rhombohedral Be₃B₂O₃N₂ (space group R3m, #160) / DFT (r2SCAN) / net magnetic moment 0.00 μB/atom